DFT results

Q: What does BEEF-vdW give for Fe2IrZn in P4/mmm?
A: The near-Fermi-level density of states (DOS, window half-width ≈ 0.2 eV) is 0.603 states/eV per atom, the average electron speed at the Fermi level is 4.164 10⁵ m/s, the near-E_F spin polarization is -27.92 % and the maximum spin magnetic moment on a single atom is 2.793 μ_B.

Q: What does r2SCAN+rVV10 shifted to the HSE06 gap give for C10H12O4 in #4?
A: The long-wavelength refractive index is 1.60, the electronic part of the relative permittivity (ε_el) is 2.56, the refractive index at 589 nm is 1.61, the long-wavelength birefringence is 0.083, the birefringence (λ = 589 nm) is 0.087 and the V_d is 67.